{"compound": "Ni2W(CN)8", "space_group": "I4/mcm", "method": "r²SCAN", "unit-cell volume [Å³]": 1492, "number of formula units Z": 4}
{"compound": "C15 TaV2", "space_group": "Fd-3m", "method": "PBEsol", "conventional cell volume [Å³]": 350.5, "number of atoms in the cell": 24, "volume per atom [Å³]": 14.61}
{"compound": "MoP2", "space_group": "Cmc21", "method": "rSCAN", "unit cell volume (Z = 4) [Å³]": 176.3}
{"compound": "AgInGeSe4", "space_group": "I-4", "method": "r²SCAN", "volume of the unit cell [Å³]": 373.8, "number of atoms in the cell": 14}
{"compound": "TaNbC2", "space_group": "Imma", "method": "PBE", "conventional cell volume [Å³]": 359.0, "number of atoms in the cell": 32}
{"compound": "HfZr2MoSi4", "space_group": "Pmmm", "method": "PET-OMAD-S (machine-learned potential)", "volume of the unit cell [Å³]": 131.8, "number of atoms in the cell": 8, "volume per atom [Å³]": 16.47}
{"compound": "BaPtSe2", "space_group": "P4/mbm", "method": "r²SCAN", "cell volume [Å³]": 207.9, "number of atoms in the cell": 8}
{"compound": "W4Mo", "space_group": "C2/m", "method": "PBEsol", "cell volume V [Å³]": 156.1, "number of formula units Z": 2, "volume per atom [Å³]": 15.61}
{"compound": "YHCl2", "space_group": "P63/mmc", "method": "PET-MAD-S 1.6+D3(BJ) (machine-learned potential)", "unit-cell volume (Z = 2) [Å³]": 157.5, "volume per atom [Å³]": 19.69}
{"compound": "La2SnSe", "space_group": "I41/amd", "method": "HSE06", "volume of the conventional unit cell (Z = 4) [Å³]": 512.8}
{"compound": "Mg2Cd", "space_group": "Fm-3m", "method": "PET-OMAD-S (machine-learned potential)", "unit cell volume [Å³]": 298.7, "number of formula units Z": 4, "volume per atom [Å³]": 24.89}
{"compound": "CaC2", "space_group": "I4/mmm", "method": "vdW-DF3-opt2", "cell volume V [Å³]": 93.12, "number of atoms in the cell": 6}
{"compound": "CI3F3Si", "space_group": "C2/m", "method": "HSE06+D3", "conventional cell volume (Z = 4) [Å³]": 1002}
{"compound": "HgMgZn2SeTe3", "space_group": "Pm", "method": "PBEsol", "cell volume V [Å³]": 233.5, "number of atoms in the cell": 8}
{"compound": "GaSCl", "space_group": "P21/m", "method": "rev-vdW-DF2", "unit cell volume [Å³]": 144.2, "number of formula units Z": 2}
{"compound": "B4P2AsSb", "space_group": "P3m1", "method": "PBEsol", "cell volume [Å³]": 108.4, "number of atoms in the cell": 8}
{"compound": "KLiCdS2", "space_group": "P2/c", "method": "r²SCAN", "unit cell volume [Å³]": 262.2, "number of formula units Z": 2}
{"compound": "Hf4NbN4", "space_group": "I4/m", "method": "HSE06", "conventional cell volume (18 atoms) [Å³]": 225.0, "volume per atom [Å³]": 12.50}
{"compound": "Al3GaO6", "space_group": "R3", "method": "PET-OMat-S (machine-learned potential)", "unit cell volume (hexagonal axes, 30 atoms) [Å³]": 272.2}
{"compound": "BiVO4", "space_group": "C2", "method": "PBE", "unit cell volume (Z = 6) [Å³]": 1200}
{"compound": "ScH2Cl", "space_group": "P6/mmm", "method": "LDA", "cell volume (Z = 1) [Å³]": 50.30}
{"compound": "BaMnIn2I6", "space_group": "R3", "method": "r2SCAN+U+rVV10", "cell volume (hexagonal axes, 30 atoms) [Å³]": 1295}
{"compound": "Hf2ZnNi3Al2", "space_group": "P-4m2", "method": "r2SCAN-L", "cell volume V [Å³]": 114.5, "number of atoms in the cell": 8}
{"compound": "Mg3ScGaO6", "space_group": "R3m", "method": "MACE-MPA-0 (machine-learned potential)", "cell volume V (hexagonal axes, Z = 3) [Å³]": 392.8}
{"compound": "B4AsP3", "space_group": "P-43m", "method": "PET-OMat-S (machine-learned potential)", "unit cell volume [Å³]": 98.26, "number of atoms in the cell": 8}
{"compound": "KCuSe", "space_group": "P63/mmc", "method": "LDA", "unit cell volume [Å³]": 133.0, "number of formula units Z": 2, "volume per atom [Å³]": 22.16}
{"compound": "NiPd2Al3", "space_group": "P4/mmm", "method": "r²SCAN", "unit cell volume (Z = 1) [Å³]": 80.40}
{"compound": "Ta5ZrC3", "space_group": "P3m1", "method": "r2SCAN+D3(BJ)-ATM", "unit-cell volume [Å³]": 127.5, "number of atoms in the cell": 9}
{"compound": "Y2AuGe3", "space_group": "Fmmm", "method": "r²SCAN", "unit cell volume (Z = 8) [Å³]": 1013, "volume per atom [Å³]": 21.11}
{"compound": "Ga4Al2O9", "space_group": "C2/m", "method": "r²SCAN", "unit-cell volume (Z = 4) [Å³]": 603.6}
{"compound": "HfTiS6", "space_group": "Pm", "method": "PET-OMat-S+D3(BJ) (machine-learned potential)", "unit cell volume [Å³]": 150.1, "number of atoms in the cell": 8}
{"compound": "TlGaBi2", "space_group": "P4/mmm", "method": "PBEsol", "cell volume (Z = 1) [Å³]": 111.1}